DFT results

When Y6MgCu2 (space group Immm, no. 71) is calculated with DFT (r2SCAN), the DOS at the Fermi level is 0.84 per eV per atom. When Sr2PdZn2 (space group Amm2) is calculated with DFT (r2SCAN), the DOS at the Fermi level is 0.51 per eV per atom.